| Crystal | Symmetry | Case | Theory | Result |
|---|---|---|---|---|
| PdBaSi2 | Pmmn | - | DFT-r2SCAN | calculated band-gap energy 0.00 eV |
| TaSrO3 | Pnma | - | DFT-r2SCAN | dω/dP of the highest-frequency phonon 6.0 cm-1/GPa; mode gamma of the highest-energy phonon 1.44; bulk modulus (K) 185 GPa |
| (110)-oriented rock-salt scandium nitride surface | Fm-3m | outermost layer ScN, subsurface ScN, from the bulk band edges | DFT-HSE06 | surface electron affinity 2.97 eV |
| In2Zn2Sr | I4/mmm | - | DFT-r2SCAN | average Bader volume of Sr 20.4 Å³; average Bader volume of Zn 21.9 Å³; average Bader volume of In 26.8 Å³ |
| Ce3B2O6Cl3 | P63/m | - | r²SCAN+U | highest phonon frequency ω_max 1352 cm⁻¹; highest LO phonon frequency at Γ 1328 cm⁻¹; ⟨ωph⟩ 388 cm⁻¹; ΘD from the first moment of the phonon DOS 745 K; largest phonon DOS gap 270 cm⁻¹; zero-point vibrational energy (ZPVE) 72.2 meV per atom |
| Ag2ZnGa2S5 | Cm | -1% biaxial strain in the (001) plane | PET-MAD-S 1.6 (machine-learned potential) | atomic volume 20.9 Å^3/atom |
| Ga3PtRu2Sc3 | P-62m | - | DFT-r2SCAN | interband imaginary permittivity ε″ at 3 eV 14; interband imaginary permittivity ε″ at 5 eV 9.1 |
| TiCu2Se3 | C2/m | - | DFT-r2SCAN | κL along the highest-κ direction at 300 K (r2SCAN, BTE) 2.87 W/(m·K) |